DFT results

compound  space group  theory  remark  result
KCoFe2Cl8  P1  r2SCAN+U+rVV10  -  magnetic moment per formula unit 6.0 μB
cesium hexafluoroniobate  R-3  PBE0  -  M_tot 0.00 μB per formula unit
Er2Ni2In  Cmmm  r²SCAN  4f moments left out  magnetic moment 0.00 μB/formula unit
Pb4MnSe2Te3  I4mm  PBEsol+U  not the ground state  magnetic moment per formula unit 5.0 μB
VAu2  I4/mmm  WC  not the ground state  total spin moment 1.81 μB per formula unit
SnGe6Si  I-42m  HSE06  -  net magnetic moment 0.00 μB per formula unit
Na2BaFeV2O8  P-3m1  GGA-PBEsol  -  magnetic moment per formula unit 4.00 μB
W6Mo  R-3m  r2SCAN+D4  -  M_tot 0.00 μB per formula unit
Sr2LuRuO6  P4/mmm  LAK  not the ground state  M_tot 2.70 μB per formula unit
corundum vanadium sesquioxide  R-3c  GGA-PBE  other calculations of this phase find no net moment  magnetic moment 2.21 μB/formula unit
PdNi4Cu4  I4/mmm  optPBE-vdW  other calculations of this phase find no net moment  magnetic moment 1.04 μB per formula unit
Cs2Cr3Te4  C2/c  r²SCAN  the magnetic order is undecided  net magnetic moment 0.00 μB/formula unit